Calculated properties

When BaGaInS4 in P4/nbm is calculated with SevenNet-0 (machine-learned potential), the lowest q = 0 optical phonon frequency ν_opt (minus sign if imaginary) is 35.65 cm⁻¹.
We ran isotropic Eliashberg theory in PBEsol on SnPb3 in P63/mmc, No. 194 and found that its isotropic Eliashberg Tc is 5.5 K.